| formula | space group | theory | theoretical free-ion effective moment per f ion at 300 K [μB] |
|---|---|---|---|
| EuTaO4 | P2/c | the free ion's multiplets | 3.1 |